HSE gives cubic Ba₂GaVO₆ [Fm3̄m, No. 225] a unit cell volume of 487.1 Å³ and a number of atoms in the cell of 40.

SevenNet-0 (machine-learned potential) predicts that monoclinic Ta₃Hf₂MnSb₂ [Pm, No. 6] has a cell volume V of 151.1 Å³ and a number of formula units Z of 1.

r2SCAN+D3(BJ) gives cubic Mg [Im3̄m, No. 229] a unit cell volume of 44.03 Å³, a number of atoms in the cell of 2 and a volume per atom of 22.02 Å³.

r²SCAN gives Pb2InTaO6 [C2/m] a unit-cell volume of 273.6 Å³ and a number of formula units Z of 2.

r2SCAN+rVV10 gives monoclinic AgCdGaTe₃ [Cc, No. 9] a unit cell volume of 758.6 Å³ and a number of formula units Z of 4.

r²SCAN gives hexagonal Hf₃Ti₂Ga₄ [P6₃/mcm, No. 193] a volume of the conventional unit cell of 318.8 Å³, a number of formula units Z of 2 and a volume per atom of 17.71 Å³.

GGA-PBEsol gives tetragonal Hf₃ScTi₄Sb₄ [I4mm, No. 107] a unit-cell volume (24 atoms) of 472.0 Å³ and a volume per atom of 19.67 Å³.

r²SCAN gives Li9Hg [R-3m] a unit cell volume (hexagonal axes) of 573.9 Å³ and a number of formula units Z of 3.

r²SCAN predicts that orthorhombic NiTaO₄ [Cmmm, No. 65] has a unit cell volume of 128.0 Å³ and a number of formula units Z of 2.

LDA predicts that Na2Ta4O11 [R-3c] has a cell volume V (hexagonal axes) of 1192 Å³, a number of formula units Z of 6 and a volume per atom of 11.69 Å³.

r2SCAN+rVV10 predicts that KSrN4 [I41/amd] has a conventional cell volume of 386.6 Å³, a number of atoms in the cell of 24 and a volume per atom of 16.11 Å³.

r²SCAN gives rhombohedral Rb₄BeP₂ [R3̄m, No. 166] a volume of the conventional unit cell (hexagonal axes, Z = 3) of 761.0 Å³.